DFT results

compound	symmetry	functional	remark	result
TaW4Mo5	P4/mmm	BLYP	-	unit cell volume 167.3 Å³; number of formula units Z 1
monoclinic Li2CrZr2S6	C2/m	r²SCAN	-	unit cell volume (Z = 2) 412.9 Å³
Lu8Si5C	I-4	r²SCAN	-	cell volume V (Z = 2) 591.4 Å³
wurtzite ZnS	P6_3mc	HSE06	-	volume of the unit cell 79.92 Å³; number of formula units Z 2; volume per atom 19.98 Å³
C10H34N4Li2O22P4	P-1	r2SCAN+D3(BJ)	-	unit cell volume 637.1 Å³; number of atoms in the cell 76; volume per atom 8.383 Å³
KMgBi	P4/nmm	r²SCAN	-	unit cell volume 201.4 Å³; number of atoms in the cell 6
cubic K3TeH	Pm-3m	SG4	-	volume of the conventional unit cell (Z = 1) 149.6 Å³
tetragonal CoPt3	P4/nmm	PBEsol	-	volume of the conventional unit cell 111.7 Å³; number of atoms in the cell 8; volume per atom 13.96 Å³
TbVO3	Pnma	HSE06	-	volume of the unit cell 225.4 Å³; number of atoms in the cell 20; volume per atom 11.27 Å³
monoclinic CuI	C2/m	PBEsol+D3(BJ)-ATM	-	volume of the conventional unit cell 215.1 Å³; number of atoms in the cell 8
cubic Sc3MgC	Pm-3m	vdW-DF-cx	-	volume of the unit cell (Z = 1) 96.29 Å³
tetragonal LiAlTiSe4	I-4	SCAN	-	unit cell volume 362.9 Å³; number of formula units Z 2
triclinic SiO2	P1	Vashishta (force field)	-	unit-cell volume (Z = 4) 202.8 Å³; volume per atom 16.90 Å³
monoclinic GeSO	Cm	rVV10	-	unit-cell volume (Z = 8) 386.6 Å³
orthorhombic CoAl4	Cmmm	r²SCAN	-	volume of the conventional unit cell (10 atoms) 149.3 Å³
rhombohedral Y2Fe3Al	R-3m	PET-OMat-S (machine-learned potential)	-	unit cell volume (hexagonal axes, Z = 3) 296.7 Å³
orthorhombic YMgAl	Imma	r²SCAN	-	volume of the unit cell (Z = 4) 272.3 Å³
orthorhombic RbSr2RuO5	Immm	r²SCAN	-	unit cell volume (Z = 2) 276.7 Å³; volume per atom 15.37 Å³
rhombohedral HfNF	R-3m	BLYP	-	unit cell volume (hexagonal axes) 219.3 Å³; number of formula units Z 6
trigonal TiWC	P3m1	PBE	-	volume of the unit cell 37.88 Å³; number of atoms in the cell 3
orthorhombic AlBN2	Pmma	rev-vdW-DF2	-	conventional cell volume 93.37 Å³; number of atoms in the cell 8
rhombohedral NaLuSe2	R-3m	PET-MAD-S 1.6 (machine-learned potential)	-	conventional cell volume (hexagonal axes) 292.7 Å³; number of atoms in the cell 12
KNiRuO4	Pm	r2SCAN+U	-	volume of the conventional unit cell 97.51 Å³; number of atoms in the cell 7
monoclinic BiSbS3	C2	PET-MAD-S 1.6 (machine-learned potential)	doubtful: it relaxed to a cell whose proportions differ from the given one's by over 8%	unit cell volume (20 atoms) 567.1 Å³
PdNiInSn	F-43m	rev-vdW-DF2	-	cell volume (Z = 4) 272.0 Å³
Ra2ThTiO6	Fm-3m	r²SCAN	-	cell volume 636.0 Å³; number of formula units Z 4
monoclinic Li3U2PuS6	C2/m	r²SCAN	-	unit cell volume (24 atoms) 512.9 Å³; volume per atom 21.37 Å³
tetragonal CdZnO2	P-4m2	SevenNet-l3i5 (machine-learned potential)	-	unit cell volume 58.38 Å³; number of formula units Z 1
Bi16Sn15MoO56	P-1	r²SCAN	-	volume of the unit cell (Z = 1) 1215 Å³; volume per atom 13.81 Å³
tetragonal CaRuB	P4/nmm	r2SCAN+rVV10	-	unit cell volume 126.3 Å³; number of atoms in the cell 6
TiGeO4	P3121	HSE06	-	unit cell volume (Z = 3) 308.9 Å³; volume per atom 17.16 Å³
tetragonal CrRuAl3	P4/nmm	r²SCAN	-	conventional cell volume (Z = 8) 550.4 Å³; volume per atom 13.76 Å³